{"formula": "NbVxP1−xO5 (x = 0.75)", "sg": "Pnma, orthorhombic", "case": "random solid solution", "xc": "HSE", "theoretical E_g [eV]": 3.54}
{"formula": "chalcopyrite lithium indium telluride", "xc": "HSE", "theoretical E_g [eV]": 2.26, "lab value": "band gap = 1.46 eV (chalcopyrite)"}
{"formula": "ordered Mo0.5W0.5Au5", "sg": "C2/m, monoclinic", "xc": "HISS", "theoretical E_g [eV]": 0.00}
{"formula": "UCaNaCl6", "sg": "P-31c, trigonal", "xc": "HSE", "theoretical E_g [eV]": 3.16}
{"formula": "SiH2F2", "sg": "C2/c, monoclinic", "xc": "GW (G0W0@r²SCAN)", "theoretical E_g [eV]": 10.88}
{"formula": "N8H32BrO32I7", "sg": "C2, monoclinic", "xc": "HSE06+D3", "theoretical E_g [eV]": 4.62}
{"formula": "B20 manganese monosilicide", "sg": "P2_13, cubic", "case": "(110)-plane biaxial strain: +0.5%", "xc": "PBEsol+DMFT", "theoretical E_g [eV]": 0.00, "lab value": "unstrained MnSi (P213): band gap = 0 eV (a metal, no gap)"}
{"formula": "Li2BaTe2", "sg": "I4/mmm", "xc": "DD-RSH-CAM with spin-orbit coupling", "theoretical E_g [eV]": 2.26}